HfSnS₄ [P2/m], at a temperature of 300 K by r2SCAN+rVV10 => phonon frequency below which 50% of the heat is carried for a grain size of 100 nm 59 cm-1, phonon frequency below which 90% of the heat is carried for a grain size of 100 nm 131 cm-1
yttrium dititanate [C2/m], at a temperature of 300 K by r2SCAN => phonon frequency below which 50% of the heat is carried for a grain size of 100 nm 84 cm-1, phonon frequency below which 90% of the heat is carried for a grain size of 100 nm 365 cm-1
SrCa3S4 [Cmmm], at 600 K by r2SCAN => phonon frequency below which 50% of the heat is carried for a grain size of 100 nm 95 cm-1, phonon frequency below which 90% of the heat is carried for a grain size of 100 nm 195 cm-1
RbGd₂CuSe₄ [Cmcm], at a temperature of 600 K by r2SCAN+rVV10 => phonon frequency below which 50% of the heat is carried for a grain size of 100 nm 41 cm-1, phonon frequency below which 90% of the heat is carried for a grain size of 100 nm 90 cm-1
CuIn5Te8 [P-42m], at 600 K by r2SCAN+rVV10 => phonon frequency below which 50% of the heat is carried for a grain size of 100 nm 30 cm-1, phonon frequency below which 90% of the heat is carried for a grain size of 100 nm 56 cm-1
Sr2CrN3 [P-1], at 600 K by r2SCAN => phonon frequency below which 50% of the heat is carried for a grain size of 100 nm 69 cm-1, phonon frequency below which 90% of the heat is carried for a grain size of 100 nm 341 cm-1
CuCoAlO4 [P4122], at 300 K by r2SCAN+U => phonon frequency below which 50% of the heat is carried for a grain size of 100 nm 108 cm-1, phonon frequency below which 90% of the heat is carried for a grain size of 100 nm 232 cm-1
Ba₃Ge₂B₆O₁₆ [P1̄], at a temperature of 300 K by r2SCAN => phonon frequency below which 50% of the heat is carried for a grain size of 100 nm 68 cm-1, phonon frequency below which 90% of the heat is carried for a grain size of 100 nm 265 cm-1
Ba₄SnP₄ [P4₂/nmc], at a temperature of 600 K by r2SCAN+rVV10 => phonon frequency below which 50% of the heat is carried for a grain size of 100 nm 31 cm-1, phonon frequency below which 90% of the heat is carried for a grain size of 100 nm 79 cm-1
RhSbP [P2₁/c], at a temperature of 300 K by r2SCAN => phonon frequency below which 50% of the heat is carried for a grain size of 100 nm 91 cm-1, phonon frequency below which 90% of the heat is carried for a grain size of 100 nm 168 cm-1
Ca3AlP3 [Cmce], at 300 K by r2SCAN => phonon frequency below which 50% of the heat is carried for a grain size of 100 nm 66 cm-1, phonon frequency below which 90% of the heat is carried for a grain size of 100 nm 174 cm-1
DyMoO₄F [P2₁/c], at a temperature of 300 K by r2SCAN => phonon frequency below which 50% of the heat is carried for a grain size of 100 nm 55 cm-1, phonon frequency below which 90% of the heat is carried for a grain size of 100 nm 350 cm-1